DFT results

| formula | space group | method | result |
|---|---|---|---|
| triclinic Cu₆OF₁₁ | P1 | r2SCAN meta-GGA | cell volume 201.1 Å³; number of formula units Z 1 |
| TiMn2 | P63/mmc | revPBE+D3 | cell volume (Z = 4) 145.8 Å³ |
| hexagonal Mg₁₄AgSb | P6̄m2 | r2SCAN meta-GGA | unit cell volume (16 atoms) 348.2 Å³; volume per atom 21.76 Å³ |
| tetragonal LaSbAs₂O₈ | I4̄ | DFT-LDA | conventional cell volume 298.0 Å³; number of atoms in the cell 24 |
| tetragonal Zr₈CuRuRh₂ | I4/mmm | SOGGA11 | cell volume V (Z = 2) 468.2 Å³ |
| orthorhombic HfNb₂Mo₃ | Amm2 | DFT (PBEsol) | volume of the unit cell (12 atoms) 201.4 Å³ |
| monoclinic PtLiAgH₂ | C2/c | DFT (PBE) | unit cell volume 226.4 Å³; number of atoms in the cell 20 |
| CoCu2 | I4/mmm | DFT (PBE) | unit-cell volume (6 atoms) 69.68 Å³; volume per atom 11.61 Å³ |
| rhombohedral Y₄MgAg₂Au | R3̄m | r2SCAN meta-GGA | unit cell volume (hexagonal axes) 586.3 Å³; number of atoms in the cell 24 |
| demicheleite-(Br) (BiSBr) | - | LAK | volume of the conventional unit cell 359.8 Å³; number of formula units Z 4 |
| monoclinic Mg₂SnO₃ | P2/m | r2SCAN-L | volume of the unit cell 146.3 Å³; number of formula units Z 2 |
| monoclinic SnSTe | Cm | r2SCAN+rVV10 | conventional cell volume 708.7 Å³; number of atoms in the cell 24 |